Crystal, Symmetry, Method, Remark, Result
CuRhS2, R-3m, r2SCAN + SOC, "The undoped crystal's own electrons and holes change the coefficient by 10 μV/K or more up to 10¹⁸ per cm³ at 600 K and up to 10¹⁹ at 900 K, and the second set's often at heavier doping and lower temperature too. Those values, of which some even have their sign reversed, hang on the gap, and on giving electrons and holes the same relaxation time. r2SCAN usually makes a gap too narrow. HSE06 gives these bands a gap of 1.65 eV", undoped carriers of each sign (600 K) 5.9e+16 per cm³; undoped carriers of each sign (900 K) 1.8e+18 per cm³
inverse perovskite AlCSc₃, -, r2SCAN + SOC, "The undoped crystal's own electrons and holes change the coefficient by 10 μV/K or more up to 10²⁰ per cm³ at 300 K, up to 10²¹ at 600 K and up to 10²¹ at 900 K, and the second set's often at heavier doping and lower temperature too. Those values, of which some even have their sign reversed, hang on the overlap, and on giving electrons and holes the same relaxation time. r2SCAN can close a real gap. HSE06 gives these bands no gap", undoped carriers of each sign (300 K) 1.5e+20 per cm³; undoped carriers of each sign (600 K) 2.3e+20 per cm³; undoped carriers of each sign (900 K) 3.7e+20 per cm³
ordered Cd₀.₅Zn₀.₅Se, R3m, r2SCAN + SOC, -, undoped carriers of each sign (600 K) 2.6e+14 per cm³; undoped carriers of each sign (900 K) 2.1e+16 per cm³
orthorhombic Cu₂GeSe₃, -, r2SCAN + SOC, "The undoped crystal's own electrons and holes change the coefficient by 10 μV/K or more up to 10²¹ per cm³ at 300 K, up to 10²¹ at 600 K and up to 10²¹ at 900 K, and the second set's often at heavier doping and lower temperature too. Those values, of which some even have their sign reversed, hang on the overlap, and on giving electrons and holes the same relaxation time. r2SCAN can close a real gap", undoped carriers of each sign (300 K) 2.2e+20 per cm³; undoped carriers of each sign (600 K) 2.8e+20 per cm³; undoped carriers of each sign (900 K) 3.7e+20 per cm³
Bi₂In₂Se₅, P3̄m1, r2SCAN + SOC, "The undoped crystal's own electrons and holes change the coefficient by 10 μV/K or more up to 10²⁰ per cm³ at 300 K, up to 10²¹ at 600 K and up to 10²¹ at 900 K, and the second set's often at heavier doping and lower temperature too. Those values, of which some even have their sign reversed, hang on the overlap, and on giving electrons and holes the same relaxation time. r2SCAN can close a real gap. HSE06 gives these bands no gap", undoped carriers of each sign (300 K) 3.4e+20 per cm³; undoped carriers of each sign (600 K) 4.2e+20 per cm³; undoped carriers of each sign (900 K) 5.7e+20 per cm³
As₂Cd₂Sr, P3̄m1, HSE06 + SOC, -, undoped carriers of each sign (600 K) 2.1e+15 per cm³; undoped carriers of each sign (900 K) 7.7e+16 per cm³
NbFeSb, F-43m, HSE06 + SOC, -, undoped carriers of each sign (900 K) 9.4e+16 per cm³
AsPPt, P2₁3, HSE06 + SOC, -, undoped carriers of each sign (600 K) 1.1e+15 per cm³; undoped carriers of each sign (900 K) 1e+17 per cm³
BN₃Sr₃, P4/mmm, r2SCAN + SOC, "The undoped crystal's own electrons and holes change the coefficient by 10 μV/K or more up to 10¹⁸ per cm³ at 900 K, and the second set's often at heavier doping and lower temperature too. Those values hang on the gap, and on giving electrons and holes the same relaxation time. r2SCAN usually makes a gap too narrow. HSE06 gives these bands a gap of 1.30 eV", undoped carriers of each sign (600 K) 1.3e+16 per cm³; undoped carriers of each sign (900 K) 3.9e+17 per cm³
AsGeSe, C2/m, HSE06 + SOC, -, undoped carriers of each sign (600 K) 3.2e+15 per cm³; undoped carriers of each sign (900 K) 2e+17 per cm³
Ca3Te2Se, Immm, r2SCAN + SOC, -, undoped carriers of each sign (900 K) 1.2e+15 per cm³
As₃BiGa₄, Amm2, r2SCAN + SOC, "The undoped crystal's own electrons and holes change the coefficient by 10 μV/K or more up to 10¹⁹ per cm³ at 300 K, up to 10²⁰ at 600 K and up to 10²⁰ at 900 K, and the second set's often at heavier doping and lower temperature too. Those values, of which some even have their sign reversed, hang on the overlap, and on giving electrons and holes the same relaxation time. r2SCAN can close a real gap. HSE06 gives these bands a gap of 0.04 eV", undoped carriers of each sign (300 K) 7.5e+18 per cm³; undoped carriers of each sign (600 K) 2.1e+19 per cm³; undoped carriers of each sign (900 K) 4.2e+19 per cm³
AgBiIn4S8, R3m, r2SCAN + SOC, "The undoped crystal's own electrons and holes change the coefficient by 10 μV/K or more up to 10¹⁸ per cm³ at 300 K, up to 10¹⁹ at 600 K and up to 10²⁰ at 900 K, and the second set's often at heavier doping and lower temperature too. Those values, of which some even have their sign reversed, hang on the gap, and on giving electrons and holes the same relaxation time. r2SCAN usually makes a gap too narrow. HSE06 gives these bands a gap of 0.66 eV", undoped carriers of each sign (300 K) 4.9e+16 per cm³; undoped carriers of each sign (600 K) 2.8e+18 per cm³; undoped carriers of each sign (900 K) 1.3e+19 per cm³
BPSe₄, I4̄, HSE06 + SOC, -, undoped carriers of each sign (900 K) 3.3e+14 per cm³
marcasite-type RuP2, Pnnm, HSE06 + SOC, -, undoped carriers of each sign (600 K) 3e+15 per cm³; undoped carriers of each sign (900 K) 1.9e+17 per cm³
GeHg₂P₄Si, I4̄, HSE06 + SOC, -, undoped carriers of each sign (900 K) 3.9e+15 per cm³
Hf₂S₆Te, C2/m, r2SCAN + SOC, "The undoped crystal's own electrons and holes change the coefficient by 10 μV/K or more up to 10¹⁸ per cm³ at 900 K, and the second set's often at heavier doping and lower temperature too. Those values hang on the gap, and on giving electrons and holes the same relaxation time. r2SCAN usually makes a gap too narrow. HSE06 gives these bands a gap of 1.75 eV", undoped carriers of each sign (900 K) 5.2e+16 per cm³
CuNa₂P, Cmcm, r2SCAN + SOC, "The undoped crystal's own electrons and holes change the coefficient by 10 μV/K or more up to 10¹⁹ per cm³ at 900 K, and the second set's often at heavier doping and lower temperature too. Those values hang on the gap, and on giving electrons and holes the same relaxation time. r2SCAN usually makes a gap too narrow. HSE06 gives these bands a gap of 1.31 eV", undoped carriers of each sign (600 K) 1.9e+16 per cm³; undoped carriers of each sign (900 K) 6.3e+17 per cm³
BLiSi₂, P4₂/nmc, r2SCAN + SOC, -, undoped carriers of each sign (900 K) 3.5e+16 per cm³
In₂Pt₃, P6₃/mmc, r2SCAN + SOC, "The undoped crystal's own electrons and holes change the coefficient by 10 μV/K or more up to 10²¹ per cm³ at 300 K, up to 10²¹ at 600 K and up to 10²¹ at 900 K, and the second set's often at heavier doping and lower temperature too. Those values, of which some even have their sign reversed, hang on the overlap, and on giving electrons and holes the same relaxation time", undoped carriers of each sign (300 K) 4.5e+20 per cm³; undoped carriers of each sign (600 K) 5.5e+20 per cm³; undoped carriers of each sign (900 K) 7e+20 per cm³
CuPt-ordered InGaP2, R3m, r2SCAN + SOC, -, undoped carriers of each sign (600 K) 4.7e+14 per cm³; undoped carriers of each sign (900 K) 3.2e+16 per cm³
Cd₂Hg₂Se₅Zn, I4̄m2, r2SCAN + SOC, "The undoped crystal's own electrons and holes change the coefficient by 10 μV/K or more up to 10¹⁹ per cm³ at 600 K and up to 10²⁰ at 900 K, and the second set's often at heavier doping and lower temperature too. Those values, of which some even have their sign reversed, hang on the gap, and on giving electrons and holes the same relaxation time. r2SCAN usually makes a gap too narrow. HSE06 gives these bands a gap of 0.68 eV", undoped carriers of each sign (300 K) 1.8e+16 per cm³; undoped carriers of each sign (600 K) 6.7e+17 per cm³; undoped carriers of each sign (900 K) 3.1e+18 per cm³
BiLaO₄, I4₁/a, r2SCAN + SOC, -, undoped carriers of each sign (900 K) 1.2e+16 per cm³
BiO₃Sr, P2₁/c, HSE06 + SOC, -, undoped carriers of each sign (600 K) 3.1e+15 per cm³; undoped carriers of each sign (900 K) 1.8e+17 per cm³
SrAu2SnS4, I222, r2SCAN + SOC, "The undoped crystal's own electrons and holes change the coefficient by 10 μV/K or more up to 10¹⁸ per cm³ at 900 K, and the second set's often at heavier doping and lower temperature too. Those values hang on the gap, and on giving electrons and holes the same relaxation time. r2SCAN usually makes a gap too narrow. HSE06 gives these bands a gap of 1.50 eV", undoped carriers of each sign (600 K) 1.5e+15 per cm³; undoped carriers of each sign (900 K) 8.3e+16 per cm³
Ba₂Ga₂MgP₄, C2/m, r2SCAN + SOC, "The undoped crystal's own electrons and holes change the coefficient by 10 μV/K or more up to 10¹⁹ per cm³ at 600 K and up to 10²⁰ at 900 K, and the second set's often at heavier doping and lower temperature too. Those values, of which some even have their sign reversed, hang on the gap, and on giving electrons and holes the same relaxation time. r2SCAN usually makes a gap too narrow. HSE06 gives these bands a gap of 0.91 eV", undoped carriers of each sign (300 K) 1.5e+15 per cm³; undoped carriers of each sign (600 K) 9.1e+17 per cm³; undoped carriers of each sign (900 K) 9.8e+18 per cm³
Nb3Cr3C, Fd-3m, r2SCAN + SOC, "The undoped crystal's own electrons and holes change the coefficient by 10 μV/K or more up to 10²¹ per cm³ at 300 K, up to 10²¹ at 600 K and up to 10²¹ at 900 K, and the second set's often at heavier doping and lower temperature too. Those values, of which some even have their sign reversed, hang on the overlap, and on giving electrons and holes the same relaxation time. r2SCAN can close a real gap. HSE06 gives these bands no gap", undoped carriers of each sign (300 K) 2.6e+20 per cm³; undoped carriers of each sign (600 K) 6.3e+20 per cm³; undoped carriers of each sign (900 K) 1.3e+21 per cm³
Bi₂CuS₅Sc, Cmc2₁, HSE06 + SOC, -, undoped carriers of each sign (900 K) 4.7e+16 per cm³
AuO₃Sb, C2/m, HSE06 + SOC, -, undoped carriers of each sign (300 K) 2.5e+15 per cm³; undoped carriers of each sign (600 K) 5.4e+17 per cm³; undoped carriers of each sign (900 K) 4.2e+18 per cm³
As₄Ba₂Ga₂Sr, C2/m, r2SCAN + SOC, "The undoped crystal's own electrons and holes change the coefficient by 10 μV/K or more up to 10¹⁹ per cm³ at 300 K, up to 10²⁰ at 600 K and up to 10²⁰ at 900 K, and the second set's often at heavier doping and lower temperature too. Those values, of which some even have their sign reversed, hang on the gap, and on giving electrons and holes the same relaxation time. r2SCAN usually makes a gap too narrow. HSE06 gives these bands a gap of 0.44 eV", undoped carriers of each sign (300 K) 8.5e+17 per cm³; undoped carriers of each sign (600 K) 1.3e+19 per cm³; undoped carriers of each sign (900 K) 4.5e+19 per cm³
AsS₃Sc, Pnma, r2SCAN + SOC, "The undoped crystal's own electrons and holes change the coefficient by 10 μV/K or more up to 10¹⁸ per cm³ at 900 K, and the second set's often at heavier doping and lower temperature too. Those values hang on the gap, and on giving electrons and holes the same relaxation time. r2SCAN usually makes a gap too narrow. HSE06 gives these bands a gap of 1.58 eV", undoped carriers of each sign (600 K) 8.2e+15 per cm³; undoped carriers of each sign (900 K) 4.3e+17 per cm³
Sm4N2S3, C2/m, r2SCAN + SOC, -, undoped carriers of each sign (900 K) 1e+16 per cm³